DFT results

r²SCAN with independent particles and HSE06's gap predicts that orthorhombic CaHfO3 (Pnma) has a νd of 45.2, a polarization anisotropy of the absorption onset of 0.12 eV, a high-frequency dielectric constant ε∞ in the independent-particle approximation of 3.82, a photovoltaic efficiency limit for an absorber thickness of 500 nm of 0.0 % and an absorption coefficient at 589 nm of 0.00 per μm.